At the DFT-r2SCAN level, TiVMoB7 (P2/m) shows a volume of the unit cell of 171.6 Å³ and a number of formula units Z of 2.